First-principles data

SrCa8Ir2 in C2/m, 193Ir Mössbauer spectrum by DFT (r2SCAN) -> Ir isomer shift δ (vs. Ir metal) 2.18 mm/s
Ca2IrPd3Ge4 in P-4m2, #115, Mössbauer hyperfine parameters of 193Ir by DFT (r2SCAN) -> Ir isomer shift δ (vs. Ir metal) -0.32 mm/s
Ir2AgB2 in I4/mmm, #139, Mössbauer hyperfine parameters of 193Ir by DFT (r2SCAN) -> Ir isomer shift δ (vs. Ir metal) 0.13 mm/s
Zr2IrAl8 in P4/mmm, 193Ir Mössbauer spectrum by DFT (r2SCAN) -> Ir isomer shift δ (vs. Ir metal) 0.75 mm/s
ZrNi2Ir in P4/mmm, #123, Mössbauer hyperfine parameters of 193Ir by DFT (r2SCAN) -> Ir isomer shift δ (vs. Ir metal) 1.14 mm/s
Mg2IrP in Amm2, #38, Mössbauer hyperfine parameters of 193Ir by DFT (r2SCAN) -> Ir isomer shift δ (vs. Ir metal) 0.54 mm/s